At the r2SCAN level, Ag2HgGeS4 (space group Pc) shows a conventional cell volume (Z = 2) of 370.7 Å³.
At the r2SCAN level, Al4 C1 Ni12 (space group P4/mmm) shows a volume of the conventional unit cell (Z = 1) of 184.3 Å³.